Computed values

BiCrO3 [C2/c] by r2SCAN+U → percent change of axes for 1 percent of volume (a) 0.32, percent change of axes for 1 percent of volume (b) 0.44, percent change of axes for 1 percent of volume (c) 0.28
TiPt8 [I4/mmm] by DFT (r2SCAN) → percent change of axes for 1 percent of volume (a) 0.34, percent change of axes for 1 percent of volume (c) 0.33